First-principles data

Calculations on LaZrN2 (R-3m) with r2SCAN meta-GGA yield a transparency bandwidth above the lowest plasmon energy of 0.15 eV, a width of the photon-energy range with indefinite permittivity of 0.00 eV, a chroma C* of 31, a lightness L* of 43, a red–green coordinate a* of 29 and a yellowness (b*) of -9. With r2SCAN meta-GGA, we obtain for Pr5Bi4Te (I4/m) a transparency bandwidth above the lowest plasmon energy of 0.00 eV, a width of the photon-energy range with indefinite permittivity of 0.00 eV, a chroma C* of 0.0, a lightness L* of 69, a red–green coordinate a* of 0.00 and a yellowness (b*) of 0.0.